Calculated properties

GGA-PBE run on lanthanum monobromide (#225) finished: crystallographic density D_x = 6.33 g/cm^3, energy relative to the most stable decomposition products = 138 meV per atom, cohesive energy = 4.03 eV atom⁻¹, D(E_F) = 0.83 per eV per atom
r²SCAN run on Fe2KP4 (#139) finished: crystallographic density D_x = 3.84 g/cm^3, cohesive energy = 3.72 eV atom⁻¹, D(E_F) = 0.325 per eV per atom
r2SCAN+rVV10 run on RhCuP2S6 (#163) finished: crystallographic density D_x = 3.70 g/cm^3, cohesive energy = 3.93 eV atom⁻¹
r²SCAN run on YNaSe2 (#10) finished: crystallographic density D_x = 4.47 g/cm^3, energy relative to the most stable decomposition products = 56 meV per atom, cohesive energy = 4.50 eV atom⁻¹
r²SCAN run on Ca2Bi (I4/mmm) finished: crystallographic density D_x = 4.84 g/cm^3, energy relative to the most stable decomposition products = -6 meV per atom, cohesive energy = 3.08 eV atom⁻¹
r²SCAN run on AlGaNa2C2 (#115) finished: crystallographic density D_x = 3.43 g/cm^3, energy relative to the most stable decomposition products = 409 meV per atom, cohesive energy = 3.68 eV atom⁻¹
r²SCAN run on AlF3 (Cmmm) finished: crystallographic density D_x = 2.80 g/cm^3, energy relative to the most stable decomposition products = 51 meV per atom; vs observed: AlF3 (R-3c): density = 3.07 g/cm³ (288 to 298 K)
r²SCAN run on Ba2ThO4 (P21/c), no spin finished: crystallographic density D_x = 6.74 g/cm^3, cohesive energy = 6.42 eV atom⁻¹